First-principles data

r2SCAN meta-GGA predicts that BIT (No. 139) has a bulk modulus of elasticity of 140 GPa. r2SCAN meta-GGA gives CuBS2 (No. 4) a bulk modulus of elasticity of 61.7 GPa. r2SCAN meta-GGA predicts that Ta2CaLi2O7 (No. 63) has a bulk modulus of elasticity of 131 GPa. r2SCAN+rVV10 gives SnIn5Sb3Te (No. 1) a bulk modulus of elasticity of 42.5 GPa. r2SCAN meta-GGA gives Ti5Sc (No. 189) a bulk modulus of elasticity of 89.3 GPa. r2SCAN meta-GGA gives ZnLu2O4 (No. 227) a bulk modulus of elasticity of 144 GPa. r2SCAN meta-GGA predicts that In2Mo3O12 (Pbcn) has a bulk modulus of elasticity of 27.1 GPa. r2SCAN meta-GGA gives CuLuO3 (No. 62) a bulk modulus of elasticity of 143 GPa.